First-principles data

| Compound | Symmetry | Functional | Result |
|---|---|---|---|
| CoGe | Pnma | r2SCAN+rVV10 | volume of the unit cell (Z = 4) 101.6 Å³ |
| sulvanite (VCu$_{3}$S$_{4}$) | - | r2SCAN+D4 | volume of the unit cell 152.5 Å³; number of atoms in the cell 8 |
| Ag$_{3}$YSi$_{2}$ | P6/mmm | GGA-PBEsol | volume of the unit cell (Z = 1) 108.8 Å³ |
| Cu3N | Pm-3m | GAM | volume of the unit cell (4 atoms) 60.51 Å³; volume per atom 15.13 Å³ |
| InAu$_{3}$Ba | I4mm | r2SCAN+SOC | volume of the unit cell 254.1 Å³; number of atoms in the cell 10 |
| Re$_{2}$CaB$_{6}$ | Immm | GGA-PBE | volume of the unit cell (Z = 2) 182.3 Å³; volume per atom 10.13 Å³ |
| GaZnKCl$_{4}$ | Pnma | r²SCAN | volume of the unit cell (28 atoms) 817.0 Å³ |
| sphalerite-type CdTe | - | AM05 | volume of the unit cell 277.4 Å³; number of atoms in the cell 8 |
| SnIn | C222 | SevenNet-0 (machine-learned potential) | volume of the unit cell (Z = 8) 457.8 Å³ |
| Bi$_{4}$LiBr$_{5}$ | Cm | HSEsol | volume of the unit cell 706.8 Å³; number of formula units Z 2 |
| Ga4Ge2TeSe | I-4 | HSEsol+SOC | volume of the unit cell 393.0 Å³; number of atoms in the cell 16 |
| Pd$_{2}$LuEu | P4/mmm | r²SCAN | volume of the unit cell 86.96 Å³; number of atoms in the cell 4 |